Calculated properties

According to r²SCAN, YFe2Si2 in I4/mmm has a mean on-site force constant Φ$_{ii}$ of Y of 138 N/m, a mean on-site force constant Φ$_{ii}$ of Fe of 149 N/m and a mean on-site force constant Φ$_{ii}$ of Si of 184 N/m.